Computed values

| Formula | Symmetry | Case | Method | Remark | Result | lab value |
|---|---|---|---|---|---|---|
| Hg2CdZnS4 | I-42m | - | r2SCAN+rVV10 | - | shear modulus μ 18 GPa; Young's modulus 48 GPa | - |
| BiGaAl2Se6 | C2/c | - | r2SCAN+rVV10 | - | E_exfol 14.0 meV/Å²; exfoliation energy E_exf 63 meV atom⁻¹; ionization potential (IP) of the isolated layer 5.93 eV | - |
| PmRhH6 | R-3m | - | hybrid DFT (HSE06) | 4f levels left out | theoretical direct band gap 3.17 eV | - |
| HfAuZn11 | C2/m | - | DFT (r2SCAN) | - | average QTAIM atomic volume of Hf 16.9 Å3; average QTAIM atomic volume of Au 20.6 Å3; average QTAIM atomic volume of Zn 14.2 Å3 | - |
| BaZnSn3 | I4mm | - | DFT (r2SCAN) | - | principal EFG component V_zz at the Ba site -0.51 ×10²¹ V/m²; EFG asymmetry parameter η at the Ba site 0.00; magnitude of the Ba quadrupole coupling constant 2.88 MHz; highest zero-field quadrupole resonance frequency of the Ba nuclei 1.44 MHz; principal EFG component V_zz at the Zn site -0.77 ×10²¹ V/m²; EFG asymmetry parameter η at the Zn site 0.00 | - |
| Sr2InAlO5 | Cmc21 | - | DFT (r2SCAN) | - | magnitude of the Al quadrupole coupling constant 8.31 MHz; highest zero-field quadrupole resonance frequency of the Al nuclei 2.41 MHz | - |
| ZnTa2(P2O7)3 | P21/c | - | DFT (r2SCAN) | - | energy separation between the two highest valence bands 0.00 eV | - |
| LaSn | Cmcm | - | PBEsol + SOC | - | temperature coefficient of resistivity at 300 K 0.35 % per K; volume resistivity at 77 K 10 μΩ cm; lowest 8 nm nanowire resistivity among the three axes at 300 K 39 μΩ cm; current-weighted MFP at 300 K 5.0 nm; Drude lifetime τ_D at T = 300 K 12 fs; κ_e (Wiedemann–Franz, 300 K) 14 W/(m K) | - |
| CaY3Mn4O12 | Pm | at 300 K | r2SCAN+U | - | median mean free path of heat carriers 25 nm; median v_g of heat-carrying phonons 3.5 km s⁻¹; median τ of heat-carrying phonons 6.4 ps | - |
| Cr4RuRh | F-43m | Mössbauer signal from 99Ru nuclei | DFT (r2SCAN) | - | isomer shift (IS) at the Ru site relative to Ru metal -0.09 mm/s; Mössbauer quadrupole coupling of ruthenium 0.00 mm/s; principal EFG component V_zz at the Ru site -0.011 ×10²¹ V/m²; EFG asymmetry parameter η at the Ru site 0.00 | - |
| BaMg10Ag2 | Fmmm | - | DFT (r2SCAN) | - | real part of the relative permittivity at 633 nm -21; imaginary part of the dielectric function at 633 nm 15 | - |
| CsCdNpSe3 | Cmcm | - | r2SCAN+rVV10 | - | principal EFG component V_zz at the Cs site 3.80 ×10²¹ V/m²; EFG asymmetry parameter η at the Cs site 0.24; magnitude of the Cs quadrupole coupling constant 0.316 MHz; highest zero-field quadrupole resonance frequency of the Cs nuclei 0.067 MHz; principal EFG component V_zz at the Cd site -7.52 ×10²¹ V/m²; EFG asymmetry parameter η at the Cd site 0.05 | - |
| Heusler Co2FeGe | Fm-3m | - | DFT (r2SCAN) | - | position of the reflectivity dip 450 nm; reflectance at the local minimum of the reflection spectrum 43 % | - |
| YAl2 | Fd-3m | - | DFT (r2SCAN) | - | real part of the relative permittivity at 633 nm 4.2; imaginary part of the dielectric function at 633 nm 38 | - |
| SrAs2O6 | P-31m | - | DFT (r2SCAN) | - | shear modulus μ 66 GPa; Young's modulus 168 GPa | - |
| La5Si2As2 | Cmce | - | r2SCAN+rVV10 | - | bulk elastic modulus 66 GPa | - |
| kasolite (PbUSiO6·H2O) | - | - | hybrid DFT (HSE06) | - | theoretical energy gap 3.58 eV | - |
| BaAg6Te4 | Cm | - | r2SCAN+rVV10 | - | E_f -0.38 eV atom⁻¹ | - |
| Ti6CSb | R-3 | - | DFT (r2SCAN) | - | elastic stiffness constant C11 240 GPa; elastic stiffness constant C12 68.9 GPa; elastic stiffness constant C13 84.8 GPa; elastic stiffness constant C33 240 GPa; elastic stiffness constant C44 73.7 GPa; elastic stiffness constant C14 4.1 GPa | - |
| Ni2CoGa | I4/mmm | - | DFT (r2SCAN) | - | magnetization M 0.56 μ_B/atom | - |
| C28H22N4 | P-1 | - | r2SCAN+rVV10 | - | electron effective mass 1.70 mₑ | - |
| La2Re3B7 | Pcca | - | DFT (r2SCAN) | - | reflectance at a wavelength of 450 nm 48 %; reflectance at a wavelength of 550 nm 49 %; reflectance at a wavelength of 633 nm 52 %; reflectance at a wavelength of 650 nm 51 % | - |
| SrCaLaBiO6 | Pc | n-type conduction | r2SCAN + SOC | - | Seebeck coefficient α for a doping density of 1e+18/cm³ at 300 K -498 μV K⁻¹; Seebeck coefficient α for a doping density of 1e+19/cm³ at 300 K -305 μV K⁻¹; Seebeck coefficient α for a doping density of 1e+20/cm³ at 300 K -149 μV K⁻¹; Seebeck coefficient α for a doping density of 1e+21/cm³ at 300 K -61 μV K⁻¹ | - |
| Ca2Pd6Sb | C2/m | - | DFT (r2SCAN) | - | ρλ figure of merit along the worst transport axis 20.5 ×10⁻¹⁶ Ω m² | - |
| YCu2ScO2Se2 | P4mm | holes | r2SCAN + SOC | The undoped crystal's own electrons and holes change the coefficient by 10 μV/K or more up to 10¹⁸ per cm³ at 900 K, and the second set's often at heavier doping and lower temperature too. Those values hang on the gap, and on giving electrons and holes the same relaxation time. r2SCAN usually makes a gap too narrow. HSE06 gives these bands a gap of 2.10 eV | Seebeck coefficient α for a doping density of 1e+18/cm³ at 900 K 757 μV K⁻¹; Seebeck coefficient α for a doping density of 1e+19/cm³ at 900 K 571 μV K⁻¹; Seebeck coefficient α for a doping density of 1e+20/cm³ at 900 K 374 μV K⁻¹; Seebeck coefficient α for a doping density of 1e+21/cm³ at 900 K 183 μV K⁻¹ | - |
| MgHfN2 | P3m1 | -1% biaxial strain in the (11-20) plane | hybrid DFT (HSE06) | - | lattice parameter along the a axis 3.230 Å; length of lattice vector c 5.375 Å; ρ_calc 7.831 g/cc; mean distance to the closest neighbouring atom 2.056 Å; shortest bond length from Mg to its first coordination sphere 1.995 Å; first-shell Mg bond distance (max.) 2.147 Å | - |
| HfIrZnAl | F-43m | - | DFT (r2SCAN) | - | band gap E_g neglecting spin-orbit coupling (r2SCAN) 0.12 eV | - |
| AgCuHgSiS4 | I-4 | fluorine-for-sulfur substitution (F_{S}) | DD-RSH-CAM | - | transition level (+/-) above E_v 1.56 eV; transition level (+/-) below E_c 0.34 eV | - |
| HgCdTeSe | R3m | at 300 K | r2SCAN+rVV10 | - | frequency ω at which the normalized cumulative κ_L of 100 nm grains reaches 50% 41 cm-1; frequency ω at which the normalized cumulative κ_L of 100 nm grains reaches 90% 88 cm-1 | - |
| NdSb2 | Cmce | - | r2SCAN+rVV10 | - | Nd 5d contribution to N(E_F) in states per eV per Nd atom 0.16; Sb 5s contribution to N(E_F) in states per eV per Sb atom 0.020; Sb 5p contribution to N(E_F) in states per eV per Sb atom 0.27 | - |
| CoFeO3 | R3c | - | SevenNet-0 (machine-learned potential) | - | lowest q = 0 optical phonon frequency ν_opt (minus sign if imaginary) 122.1 cm-1 | - |
| ZnTe | R-3m | - | hybrid DFT (HSE06) | - | theoretical energy gap 1.75 eV | ZnTe (phase not stated): band gap = 2.26 eV (300 K, direct; zincblende and wurtzite not distinguished) |